{"formula": "hexagonal Li2Ba2SbAs", "sg": "P-6m2", "case": "interstitial H (H_{i})", "xc": "r²SCAN+rVV10 with HSE06 band edges", "(+1/-1) thermodynamic transition level above the valence band edge [eV]": 0.40, "(+1/-1) thermodynamic transition level below the conduction band edge [eV]": 0.94}
{"formula": "MgSnSb2", "sg": "I41/amd", "xc": "r²SCAN+rVV10", "magnetic moment per atom [Bohr magnetons per atom]": 0.00}
{"formula": "rhombohedral RhCu8Zn6", "sg": "R-3", "xc": "DFT (r2SCAN)", "average Bader volume of Rh [Å³]": 16.4, "average Bader volume of Cu [Å³]": 12.7, "average Bader volume of Zn [Å³]": 12.6}
{"formula": "monoclinic SnGe2F8", "sg": "P2_1/c", "xc": "r²SCAN+rVV10", "modulus of rigidity (G) [GPa]": 19, "Young modulus [GPa]": 47}
{"formula": "half-Heusler TiCoSn", "xc": "r²SCAN+rVV10, corrected for spin-orbit coupling", "E_f [eV per atom]": -0.30}
{"formula": "trigonal Cr5Ge", "sg": "P-3m1", "xc": "DFT (r2SCAN)", "density [g/cm3]": 6.98, "energy relative to competing phases [meV per atom]": 30, "E_coh [eV per atom]": 3.53, "D(E_F) [per eV per atom]": 0.50}
{"formula": "triclinic CuZn2(PO4)2", "sg": "P-1", "xc": "DFT (r2SCAN)", "elastic stiffness C11 [GPa]": 207, "elastic stiffness C12 [GPa]": 78.9, "elastic stiffness C13 [GPa]": 65.7, "elastic stiffness C22 [GPa]": 144, "elastic stiffness C23 [GPa]": 72.7, "elastic stiffness C33 [GPa]": 137}
{"formula": "monoclinic YSc2HfAs4", "sg": "P2/m", "xc": "DFT (r2SCAN)", "remark": "metallic, and in good metals electrons carry most of the heat", "B/G ratio": 1.47, "longitudinal speed of sound [km s⁻¹]": 5.40, "shear sound velocity [km s⁻¹]": 3.22, "Debye-averaged speed of sound [km s⁻¹]": 3.57, "Debye temperature [K]": 384, "κ_min [W m⁻¹ K⁻¹]": 0.86}
{"formula": "rhombohedral RbTl2UCl6", "sg": "R3", "xc": "r²SCAN+U", "Rb 4p PDOS per atom integrated over occupied states": 6.0, "normalized first moment of the occupied Rb 4p projected density of states about the VBM [eV]": -11.42, "Tl 6s PDOS per atom integrated over occupied states": 2.0, "normalized first moment of the occupied Tl 6s projected density of states about the VBM [eV]": -5.32, "Tl 6p PDOS per atom integrated over occupied states": 0.6, "U 6d PDOS per atom integrated over occupied states": 1.6}
{"formula": "BiIn3Te2", "sg": "I4/mmm", "xc": "r²SCAN+rVV10", "resistivity–mean free path product along the worst axis [×10⁻¹⁶ Ω m²]": 28.5}
{"formula": "orthorhombic C12H13ClN2O", "sg": "Pmn2_1", "xc": "hybrid DFT (HSE06)", "calculated min. direct gap [eV]": 3.86, "calculated band gap including spin-orbit coupling [eV]": 3.85}
{"formula": "HgTe", "sg": "F-43m", "xc": "r²SCAN+rVV10", "magnetic moment per atom [Bohr magnetons per atom]": 0.00}
{"formula": "K2NaHTe", "sg": "P4/mmm", "xc": "r²SCAN+rVV10", "E_f [eV per atom]": -0.82}
{"formula": "tetragonal Ti3TaIr12", "sg": "P4/mmm", "xc": "DFT (r2SCAN)", "resistivity–mean free path product along the worst axis [×10⁻¹⁶ Ω m²]": 11.8}
{"formula": "monoclinic TeSeO4", "sg": "Cc", "case": "interstitial H (H_{i})", "xc": "r²SCAN with HSE06 band edges", "ZPL energy for hole capture by the -1 charge state [eV]": 2.37, "relaxation energy for hole capture in charge state -1 [eV]": 1.14, "average vibrational quantum for hole capture by a center of charge -1 [meV]": 53, "classical barrier ΔE_b for non-radiative hole capture in the -1 charge state [eV]": 0.33, "E_em (radiative h⁺ capture, initial charge -1) [eV]": 1.23, "free-to-bound emission linewidth at room temperature (hole capture in charge state -1) [eV]": 0.66}
{"formula": "CeNiNpO6", "sg": "P-31c", "xc": "hybrid DFT (HSE06)", "maximum magnitude of the atomic-sphere moment μ(Ni) [Bohr magnetons]": 1.70, "maximum magnitude of the atomic-sphere moment μ(Np) [Bohr magnetons]": 1.05}
{"formula": "monoclinic Fr2Fe3F8", "sg": "C2/m", "xc": "hybrid DFT (HSE06)", "calculated band gap [eV]": 2.90}
{"formula": "monoclinic Hf2TiNiPd3As4", "sg": "Pm", "xc": "DFT (r2SCAN)", "Pd 4d PDOS per atom integrated over occupied states": 9.2, "Pd 4d-band center vs. E_F (occupied states) [eV]": -3.78, "As 4s PDOS per atom integrated over occupied states": 1.5, "As 4s-band center vs. E_F (occupied states) [eV]": -12.13, "As 4p PDOS per atom integrated over occupied states": 3.8, "As 4p-band center vs. E_F (occupied states) [eV]": -4.27}
{"formula": "tetragonal Cu3AuAl2", "sg": "I4_1/amd", "xc": "DFT (r2SCAN)", "modulus of rigidity (G) [GPa]": 56.2, "Young modulus [GPa]": 150, "Poisson's ratio ν": 0.33, "density [g/cm3]": 9.11, "incompressibility K [GPa]": 148, "universal anisotropy index (5G_V/G_R + K_V/K_R − 6)": 2.4}
{"formula": "monoclinic La2CoRu", "sg": "P2_1/m", "xc": "DFT (r2SCAN)", "average Bader volume of La [Å³]": 25.4, "average Bader volume of Co [Å³]": 21.4, "average Bader volume of Ru [Å³]": 27.1}
{"formula": "BaScGeF", "sg": "P4/nmm", "case": "on the lattice of BaAlGeF", "xc": "DFT (r2SCAN)", "nearest-neighbor distance averaged over all atoms [Å]": 2.630, "average distance from the Sc site to its 4 nearest neighbors [Å]": 2.671}
{"formula": "rhombohedral Ni2InSbO6", "sg": "R3", "xc": "r²SCAN+U", "elastic stiffness C15 [GPa]": -3.1}
{"formula": "triclinic KOs2O6", "sg": "P-1", "xc": "DFT (r2SCAN)", "elastic stiffness C24 [GPa]": 18.6, "elastic stiffness C25 [GPa]": -17.8, "elastic stiffness C26 [GPa]": 34.8, "elastic stiffness C34 [GPa]": 1.5, "elastic stiffness C35 [GPa]": -30.5, "elastic stiffness C36 [GPa]": 22.7}
{"formula": "tetragonal Y5Zn2Bi", "sg": "I4/mcm", "xc": "DFT (r2SCAN)", "net magnetization [T]": 0.015, "spin polarisation P(E_F) [%]": 35}